Calculated properties

r2SCAN shifted to the HSE06 gap predicts that FeSrOSe (No. 62) has an index of refraction for a-polarized light (589 nm) of 2.27, a b-axis refractive index at 589 nm of 2.45 and a refractive index for 589 nm light polarised parallel to the c-axis of 2.22. r2SCAN predicts that an Y-on-Ca substitution complexed with a F interstitial (Y$_{\mathrm{Ca}}$–F$_{\mathrm{i}}$) in alpha-CaF$_2$ (remark: the host may rearrange around Y_Ca–F_i(-1)) has a (-1/0) defect level above the top of the valence band of 7.93 eV. r2SCAN with HSE06 band edges gives S on O's site in rutile SnO2 (P42/mnm) (remark: further charges may be stable) a (0/+1) defect level above the top of the valence band of 1.17 eV and a (0/+1) defect level below the bottom of the conduction band of 1.67 eV. r2SCAN+rVV10 predicts that the SrSbAs (001) surface (No. 11) (top layer Sb, then Sb and, on the other side, top layer Sr, then As) has an average surface energy of 0.91 J/m^2 and a tensile surface stress averaged over both faces and all in-plane directions of -0.5 N/m. PBEsol predicts that Ga$_3$InNP$_2$As (No. 25) (+1.5% (001) biaxial strain) has a lowest zone-center optical phonon frequency (negative if imaginary) of 74.43 cm-1. vdW-DF2 gives BaHOBr (P63mc) a lowest zone-center optical phonon frequency (negative if imaginary) of 16.83 cm-1. r2SCAN gives Er$_3$O$_2$F$_5$ (No. 62) (at T = 300 K) an a-axis lattice thermal conductivity of a single 100 nm grain of 2.6 W/m·K, a lattice contribution to the thermal conductivity along b within one grain of size 100 nm of 1.7 W/m·K and a single-grain lattice thermal conductivity κ$_l$ (c axis, 100 nm grain) of 2.0 W/m·K. r2SCAN predicts that the Sc$_3$P (010) surface (No. 62) (4.1-Å-thick slab) has an electronic density of states near the Fermi level (within about 0.2 eV) of 1.257 states/eV per atom.